First-principles data

Task: estimate the Stillinger-Weber (force field) result for CdS (P63mc).
Answer: volume of the conventional unit cell 397.3 Å³ and number of atoms in the cell 16

Q: What does r2SCAN+rVV10 give for Cs2K7O3I3 (Cmmm)?
A: The volume of the conventional unit cell is 948.0 Å³, the number of formula units Z is 2 and the volume per atom is 31.60 Å³.

Q: What does r2SCAN+rVV10 give for NiSc6Br10 (P-1)?
A: The cell volume is 442.5 Å³ and the number of atoms in the cell is 17.

Task: estimate the PBEsol result for Mg4Ag3Ge (R-3m).
Answer: unit cell volume (hexagonal axes, 24 atoms) 430.4 Å³

Task: estimate the r²SCAN result for LiTiOF3 (Pna21).
Answer: volume of the unit cell 255.4 Å³ and number of formula units Z 4

Q: What does r²SCAN give for RhCo2Ni (I4/mmm)?
A: The unit cell volume is 94.09 Å³ and the number of atoms in the cell is 8.

Q: What does PBEsol give for Ba2PtSi (Amm2)?
A: The unit cell volume is 240.2 Å³ and the number of atoms in the cell is 8.

Task: estimate the PET-OMAD-S (machine-learned potential) result for Pt3NiSi4 (Pm).
Answer: unit cell volume (8 atoms) 113.1 Å³

Task: estimate the optB86b-vdW result for Sc3AlN4 (P-43m).
Answer: cell volume 107.3 Å³ and number of atoms in the cell 8

Q: What does r2SCAN+U+rVV10 give for Ca(O2)2 (I4/mcm)?
A: The cell volume (20 atoms) is 241.8 Å³.

Q: What does rev-vdW-DF2 give for Al2NP (P-3m1)?
A: The volume of the conventional unit cell is 47.60 Å³ and the number of formula units Z is 1.

Q: What does r²SCAN give for Mg4Nb2O9 (P-3c1)?
A: The cell volume V (Z = 2) is 322.8 Å³ and the volume per atom is 10.76 Å³.

Task: estimate the MS2 result for InGaO3 (R3c).
Answer: unit-cell volume (hexagonal axes, Z = 6) 331.0 Å³

Task: estimate the PBEsol result for Sc4Ti4Si3Ge (I4mm).
Answer: conventional cell volume (24 atoms) 425.1 Å³

Task: estimate the r²SCAN result for BaMg6Si2 (C2/m).
Answer: conventional cell volume 445.1 Å³ and number of atoms in the cell 18

Q: What does PET-OMAD-S+D3(BJ) (machine-learned potential) give for ZrI4 (C2/c)?
A: The cell volume V (Z = 4) is 698.4 Å³.

Task: estimate the WC result for Sc3Rh2Pt (P4/mmm).
Answer: volume of the unit cell (Z = 1) 100.0 Å³ and volume per atom 16.67 Å³

Q: What does r²SCAN give for Th3OsAs2 (P4/nmm)?
A: The conventional cell volume is 318.6 Å³, the number of formula units Z is 2 and the volume per atom is 26.55 Å³.

Task: estimate the r²SCAN result for CsHgSb (I4/mmm).
Answer: cell volume 1411 Å³ and number of formula units Z 8

Q: What does r²SCAN give for Sb3As (R-3m)?
A: The unit cell volume (hexagonal axes) is 720.9 Å³ and the number of formula units Z is 6.

Task: estimate the PBE result for BaHfPBi (R3m).
Answer: volume of the unit cell (hexagonal axes) 347.7 Å³ and number of formula units Z 3

Q: What does r²SCAN give for TaTiMoRh (P4mm)?
A: The volume of the conventional unit cell is 63.00 Å³, the number of formula units Z is 1 and the volume per atom is 15.75 Å³.

Q: What does SOGGA11 give for Ca2RhAgN (P4/mmm)?
A: The cell volume V (5 atoms) is 100.7 Å³.

Task: estimate the r²SCAN result for RuNi2Si3 (P4/mmm).
Answer: volume of the conventional unit cell 68.66 Å³ and number of atoms in the cell 6